Calculated properties

formula	symmetry	theory	remark	result
tetragonal Ge3Sn5	I-42m	DFT-PBEsol	-	conventional cell volume (16 atoms) 480.9 Å³; volume per atom 30.05 Å³
monoclinic HgZn4Se5	P21	r2SCAN+rVV10	-	conventional cell volume 471.6 Å³; number of atoms in the cell 20
rhombohedral CdHg2Zn2Se5	R3m	DFT-PBEsol	-	unit cell volume (hexagonal axes) 780.5 Å³; number of formula units Z 3
monoclinic Cd3Hg3Se5Te	C2/m	MACE-MPA-0 (machine-learned potential)	-	conventional cell volume (Z = 2) 605.7 Å³
hexagonal TaNbPd6	P-6m2	DFT-HSE06	-	conventional cell volume (8 atoms) 121.2 Å³
trigonal W2Re2SSe7	P3m1	rev-vdW-DF2	-	volume of the unit cell 238.4 Å³; number of formula units Z 1
TiZrW2C4	P2/m	r2SCAN+SOC	-	cell volume V 86.93 Å³; number of atoms in the cell 8
Ni2Cu2Al	I4/mmm	DFT-r2SCAN	-	cell volume (Z = 2) 113.1 Å³
trigonal Ba3CaRu2O9	P-3m1	MACE-MPA-0 (machine-learned potential)	-	unit-cell volume 218.2 Å³; number of atoms in the cell 15
tetragonal Zr4AgGa	I422	HISS	-	conventional cell volume 250.3 Å³; number of formula units Z 2
PtGeSe	Pca21	DFT-r2SCAN	-	unit cell volume (Z = 4) 223.0 Å³; volume per atom 18.58 Å³
orthorhombic CrAl4Si2	Cmcm	DFT-r2SCAN	-	unit-cell volume (Z = 4) 411.0 Å³
tetragonal Mn2Cu3	I4/mmm	MACE-MPA-0 (machine-learned potential)	not the ground state	cell volume V 130.8 Å³; number of atoms in the cell 10
MgPbSe2	P4/mmm	BEEF-vdW	-	cell volume V (4 atoms) 107.0 Å³; volume per atom 26.76 Å³
tetragonal Be2TeSe	P-4m2	DFT-r2SCAN	-	conventional cell volume (4 atoms) 79.48 Å³; volume per atom 19.87 Å³
orthorhombic BeBrCl	Ima2	DFT-HSE06	-	conventional cell volume 381.4 Å³; number of atoms in the cell 12; volume per atom 31.78 Å³
hexagonal Ru3GaGe2	P63/mmc	DFT-r2SCAN	-	unit-cell volume (Z = 2) 199.6 Å³
monoclinic Cs2H2SeS	Pm	BEEF-vdW	-	cell volume (6 atoms) 211.6 Å³
monoclinic Y2Ir2Si	C2/m	DFT-r2SCAN	-	cell volume (20 atoms) 395.0 Å³
L12 ScIr3	-	optB86b-vdW	-	volume of the conventional unit cell (Z = 1) 60.48 Å³
trigonal SnGe3O8	P3m1	DFT-PBE	-	cell volume 277.9 Å³; number of atoms in the cell 12
rhombohedral InAlO3	R3c	SevenNet-l3i5 (machine-learned potential)	-	unit-cell volume (hexagonal axes) 316.8 Å³; number of formula units Z 6
monoclinic Mg3MoN4	C2/m	DFT-PBEsol	-	volume of the conventional unit cell 385.9 Å³; number of formula units Z 4; volume per atom 12.06 Å³
rhombohedral V2Ru3Ir3	R-3m	r2SCAN+SOC	-	volume of the conventional unit cell (hexagonal axes) 327.0 Å³; number of atoms in the cell 24
monoclinic LiCuF3	Cc	DFT-r2SCAN	-	volume of the conventional unit cell (Z = 4) 207.8 Å³; volume per atom 10.39 Å³
tetragonal Sc4CAs2	I4/mmm	PET-OMat-S (machine-learned potential)	-	unit cell volume (14 atoms) 263.1 Å³; volume per atom 18.80 Å³
tetragonal WMoO6	P4cc	DFT-PBEsol	-	unit cell volume (16 atoms) 215.5 Å³
cubic Cu3PTe4	P-43m	DFT-PBEsol	-	unit cell volume 200.5 Å³; number of formula units Z 1; volume per atom 25.07 Å³
hexagonal Ta3Mn3BeSi2	P-62m	DFT-r2SCAN	-	cell volume 125.1 Å³; number of atoms in the cell 9
tetragonal TlAlTe2	I4/mcm	r2SCAN+rVV10	-	volume of the conventional unit cell (Z = 4) 495.5 Å³
monoclinic Sr5Pt2CuAgSb4Cl2	P2/m	r2SCAN+rVV10	-	unit cell volume 813.6 Å³; number of formula units Z 2; volume per atom 27.12 Å³
tetragonal CaCuSb2	P4/nmm	PET-OMat-S (machine-learned potential)	-	unit cell volume 191.9 Å³; number of atoms in the cell 8